| crystal | space group | method | result |
|---|---|---|---|
| Au6 Pd1 Sn1 | No. 187 | r²SCAN | D(EF) 0.31 per eV per atom |
| interface of Si0.5Ge0.5 with Si0.9375Sn0.0625, (001) orientation, at the in-plane lattice constant of Si | - | HSE06 + SOC | CBO (second layer − the first layer) -0.202 eV; VBO (first layer − the second layer) 0.267 eV; computed band gap Eg of the first layer 0.781 eV; computed band gap Eg of the second layer 0.846 eV |